Simulation summary

1T-HfSe2 was studied in r2SCAN+D3(BJ), where its conventional cell volume equals 75.67 Å³ and its number of atoms in the cell equals 3.